trigonal GST; GW (G0W0@HSE06); theoretical direct band gap 0.63 eV; quasiparticle weight at the valence band maximum 0.77; spectral weight of the quasiparticle peak at the CBM 0.77 [measured: optical gap 0.5 eV (hexagonal)]